Q: What does r2SCAN meta-GGA give for SnCoDy (space group Pnma)?
A: The volume of the unit cell is 250.3 Å³ and the number of formula units Z is 4.